DFT results

r2SCAN + spin-orbit coupling predicts that ZnAuPdMn in I-4m2, #119 has a magnetic anisotropy constant K of 3.04 MJ/m³ and an anisotropy energy E_ani of 1.2 meV per magnetic atom.
r2SCAN + spin-orbit coupling predicts that CrZnN2 in I-42d, #122 has a magnetic anisotropy constant K of -0.28 MJ/m³, an anisotropy energy E_ani of -0.079 meV per magnetic atom and a spin-only saturation magnetization μ₀M_s of 0.52 T.
r2SCAN + spin-orbit coupling gives NiCoTiGe in F-43m, #216 a magnetic anisotropy constant K of -0.32 MJ/m³ and an anisotropy energy E_ani of -0.099 meV per magnetic atom.
r2SCAN + spin-orbit coupling gives Na3AlF7 in P-1 a magnetic anisotropy constant K of 0.018 MJ/m³, an anisotropy energy E_ani of 0.014 meV per magnetic atom and a spin-only saturation magnetization μ₀M_s of 0.09 T.